DFT results

rhombohedral Na2Sr4Zn5Si5 (R3m) was studied in r²SCAN+rVV10, where its net magnetic moment equals 0.00 μB/formula unit.
Gd7O12 (R-3) was studied in DFT-r2SCAN, where its total spin moment equals 46.00 μB per formula unit.
chalcopyrite LiAlTe2 was studied in DFT-HSE06, where its net moment equals 0.00 μB/formula unit.
Within DFT-r2SCAN, tetragonal TaNi4Si2 (P42/mnm) is found to have a total magnetic moment per formula unit of 0.00 μB.
Within DFT-r2SCAN, rhombohedral Sc3GaO6 (R-3) is found to have a net moment of 0.00 μB/formula unit.
Within DFT-r2SCAN, NaCo3CrS5 (R-3m) is found to have a total magnetic moment per formula unit of 0.00 μB.
Within DFT-r2SCAN, trigonal Ca7FeTe8 (P3m1) is found to have a net magnetic moment of 0.00 μB per formula unit.
Within r²SCAN+rVV10, trigonal BiSnSe (P-3m1) is found to have a net magnetic moment of 0.00 μB/formula unit.
orthorhombic Cu2Te (Cmcm) was studied in r²SCAN+rVV10, where its total magnetic moment equals 0.00 μB per formula unit.
Mg2MnSnO6 (R3) was studied in r²SCAN+U+rVV10 (remark: the magnetic order is undecided), where its total magnetic moment per formula unit equals 0.00 μB.
Within DFT-r2SCAN, trigonal NaMoTeO6 (P-31c) is found to have a net moment per formula unit of 0.00 μB.
Within DFT-PBE, trigonal MnZn4S5 (P3m1) (remark: other calculations of this phase find no net moment) is found to have a total magnetic moment of 5.0 μB per formula unit.